Computed values

Q: What does GGA-PBEsol give for TiZrAl4 (space group F-43m)?
A: The volume of the unit cell is 397.9 Å³ and the number of formula units Z is 4.

Task: estimate the r²SCAN result for ScZr4Al (space group Cmmm).
Answer: conventional cell volume (Z = 2) 263.9 Å³ and volume per atom 22.00 Å³

Q: What does HSE give for Mg6GeO8 (space group Fm-3m)?
A: The conventional cell volume is 589.2 Å³ and the number of atoms in the cell is 60.

Task: estimate the HSE result for Fr2Cs3RbH6 (space group Cm).
Answer: unit cell volume 781.7 Å³ and number of formula units Z 2

Q: What does PET-OMat-S (machine-learned potential) give for CoAl4 (space group I4/m)?
A: The volume of the unit cell is 141.8 Å³ and the number of atoms in the cell is 10.

Q: What does r²SCAN+U+rVV10 give for RbFe2Br8 (space group C2/m)?
A: The volume of the conventional unit cell is 750.2 Å³ and the number of atoms in the cell is 22.

Q: What does r²SCAN+U give for Tl2AgCeCl6 (space group P2_1/c)?
A: The unit cell volume is 594.8 Å³ and the number of formula units Z is 2.

Task: estimate the GGA-PBEsol result for Au2Ag2Ga (space group C2/c).
Answer: cell volume 331.8 Å³ and number of formula units Z 4